Calculations on a TiSi2(010) (Cmcm) contact on CdS(11-20) (P63mc) with r²SCAN+rVV10 with HSE06 band edges (remark: this method failed a lab check: a barrier's change between two metals on one substrate) yield an Ec − EF at the interface of 0.0469 eV and an EF − Ev at the interface of 2.14 eV. Calculations on the O 1s core level of KMoO3(IO3) [P21/c, No. 14] with HSE06 yield an EB measured from E_VBM of 526.86 eV. Calculations on conduction-band electrons in ZrSiSe [P4/nmm, No. 129] with HSE06+SOC yield an absolute Seebeck coefficient S(T = 300 K) at doping level N = 1e+21 cm⁻³ of -37 uV/K. With r²SCAN+D3(BJ), we obtain for a 2D sheet of RhPoBr [C2/m, No. 12] (3 layers) a cleavage energy of 0.4 J m⁻². Calculations on TiN(001) on Pd2Si(0001) (Fe2P structure) with r²SCAN+rVV10 yield a work of separation of 1.89 J m⁻², a work of adhesion (limited to the metal's work of cohesion) of 1.89 J m⁻², a contact angle (CA) of 87 degrees and an interfacial distance of 1.78 Å. With r²SCAN+rVV10, we obtain for Na2ReBr6(01-15) surface [R-3, No. 148] a specific surface energy of 0.2 J m⁻². Calculations on La3Pd3Ge [Imm2] with r2SCAN yield a Vzz(Ge) of -6.36 ×10²¹ V/m², a Ge quadrupolar asymmetry parameter ηQ of 0.16, an unsigned quadrupole coupling constant (QCC) of Ge of 30.2 MHz and a maximum germanium nuclear quadrupole resonance (NQR) frequency of 5.02 MHz. With r²SCAN+rVV10, we obtain for CuAl2Br8 [C2/m] a mh at 2° to the (100) plane normal of 5.5 m0, a hole effective mass along the b axis of 13 m0 and a hole effective mass mh* at 2° from [001] of 14 m0. With r2SCAN, we obtain for Mn3Bi [Cmcm] a magnetization M of 3.0 μ_B/atom. With r²SCAN+SOC, we obtain for AlF3 [P4/mbm, No. 127] a spin splitting of the valence band of 0.00 meV, a valence-band spin-splitting constant of 0.00 eV Å, a conduction-band spin splitting of 0.00 meV and a spin-splitting coefficient αCB of 0.00 eV Å. With r2SCAN, we obtain for the Sc/GaN(000-1) interface a specific interfacial energy of -5.45 J m⁻². With r²SCAN+rVV10, we obtain for SrCuPuSe3 [Cmcm, No. 63] an E_above_hull of 0.0 meV/atom, a cohesive energy of 4.65 eV atom⁻¹, a density of 7.03 g cm⁻³ and a formation enthalpy with spin-orbit coupling of -1.645 eV atom⁻¹. With r²SCAN+rVV10, we obtain for Ge [P6122, No. 178] an enthalpy of formation of 0.1 eV atom⁻¹. With HSE06, we obtain for Ra2BiTaO6 [C2/m, No. 12] a computed VBM–CBM gap of 3.8 eV. Calculations on Zr2Fe2Rh2GaAl [P-4m2] with r2SCAN yield an unsigned quadrupole coupling constant (QCC) of Ga of 4.38 MHz, a maximum gallium nuclear quadrupole resonance (NQR) frequency of 2.19 MHz, a Vzz(Al) of -0.09 ×10²¹ V/m², an Al quadrupolar asymmetry parameter ηQ of 0.00, an unsigned quadrupole coupling constant (QCC) of Al of 0.333 MHz and a maximum aluminum nuclear quadrupole resonance (NQR) frequency of 0.100 MHz. With r2SCAN, we obtain for Sc3ZnH4 [P4/mmm, No. 123] (spin-orbit: if heavy) a line resistivity at 8 nm linewidth and 300 K (square cross-section, r2SCAN with any spin-orbit coupling correction) of 29.5 μΩ cm. Calculations on GaAl4P4Bi [R3m, No. 160] with PBEsol yield an enthalpy of formation of -0.3 eV atom⁻¹. With r2SCAN, we obtain for BaCoOS [Cmcm] a maximum phonon frequency of 642 1/cm, a highest zone-center longitudinal optical phonon frequency of 642 1/cm, a phonon band centre of 209 1/cm, a first-moment Debye temperature of 401 K, a largest phonon DOS gap of 112 1/cm and a ZPVE of 38.9 meV/atom. With r²SCAN shifted to the HSE06 gap+SOC, we obtain for LiGe3SbTe5 [R3m, No. 160] an ordinary index no at 589 nm (E ⊥ c) of 4.98 and a n (E ∥ c, λ = 589 nm) of 6.84. Calculations on KNaPuCl6 [Cm, No. 8] with r2SCAN yield a maximum local spin moment of 4.330 μB. With r2SCAN, we obtain for Mg5AgIn2 [Imm2, No. 44] a plasma frequency ωp of 6.42 eV, a square root of the mean-square Fermi velocity of 10.7 ×10⁵ m/s, a product of resistivity and mean free path of 13.2 ×10⁻¹⁶ Ω m², a minimum plasma energy ħω_p of 5.43 eV, a maximum plasma frequency of 7.02 eV and a ρλ product along the best axis of 11.6 ×10⁻¹⁶ Ω m². Calculations on Sr2PdP2 [C2/m, No. 12] with r2SCAN yield an interband part of Im ε(ω) at a photon energy of 0.5 eV of 7.4, an interband part of Im ε(ω) at a photon energy of 0.75 eV of 11, an interband part of Im ε(ω) at a photon energy of 1 eV of 14, an interband part of Im ε(ω) at a photon energy of 1.25 eV of 6.2, an interband part of Im ε(ω) at a photon energy of 1.5 eV of 3.4 and an interband part of Im ε(ω) at a photon energy of 2 eV of 8.3. Calculations on FeCo3Ga2 [P4/mmm, No. 123] with r2SCAN yield a ⟨q_Bader⟩(Fe) of 0.34 e, a ⟨q_Bader⟩(Co) of -0.29 e and a ⟨q_Bader⟩(Ga) of 0.26 e. Calculations on InGeTe2(10-11) surface [R-3m, No. 166] (top layer a half-occupied layer of In, then Te) with r²SCAN+rVV10 yield a specific surface energy of 0.4 J m⁻².